We ran HSE06 on CuNpPO (No. 129) (ε_[001] = +2.4%, uniaxial) and found that its maximum site-projected spin moment is 3.076 μB.

When TlRbO$_{2}$ (No. 166) is calculated with r2SCAN, the ab-plane hole mass is 1.6 m_0 and the hole effective mass along c is 4.3 m_0.

We ran HISS on Al$_{2}$ZnSc$_{3}$(101) surface (No. 123) (12.5 Å thick) and found that its calculated band gap is 0.0 eV.

We ran HISS+SOC on Sr$_{2}$NH (No. 164) and found that its calculated min. direct gap is 3.104 eV.

We ran r2SCAN+rVV10 on InKCs$_{2}$As$_{2}$ (No. 72) and found that its ΔE$_{f}$ is -0.7 eV atom⁻¹.

When the In$_{\mathrm{Hf}}$ defect in m-HfO$_{2}$ is calculated with HSE06 (remark: the host may rearrange around In_Hf(+1)), the (+1/0) level relative to the valence band maximum is 0.35 eV and the (+1/0) level's depth below the conduction band minimum is 5.34 eV.

We ran r2SCAN on La2Ni3AlGe4 (P-4m2) and found that its ε$_{2}$^inter(3 eV) is 14 and its ε$_{2}$^inter(5 eV) is 12.

We ran r2SCAN on K$_{2}$TiCl$_{2}$I$_{4}$ (No. 12) (in the K$_{2}$HfCl$_{2}$I$_{4}$ lattice) (remark: doubtful) and found that its average high-frequency dielectric constant is 4.114 and its mean long-wavelength refractive index is 2.028.

When C substituting for B (3-fold site) in Nb3B4 (C2/m) (1 in 20) is calculated with r2SCAN, the ΔE$_{sub}$ is 2.3 eV.

When Bi$_{2}$Na$_{3}$Cl$_{9}$ (No. 150) is calculated with r2SCAN+rVV10, the VB1–VB2 splitting is 0.89 eV.

We ran r2SCAN on MgZr3Fe8 (R3m) and found that its calculated band gap is 0.0 eV.

When CdSc$_{2}$Mg (No. 123) (in the MgSc$_{2}$In lattice) is calculated with r2SCAN, the DOS within ~0.2 eV of E$_{F}$ is 0.911 states/eV per atom, the average Fermi velocity is 3.535 10⁵ m/s, the direction-averaged ω$_{p}$ is 4.216 eV, the bare in-plane plasma frequency ω$_{p}$,ab is 4.294 eV, the intraband plasma energy for polarisation parallel to the c axis is 4.056 eV and the bulk resistivity × MFP, directional mean is 13.01 10⁻¹⁶ Ω m².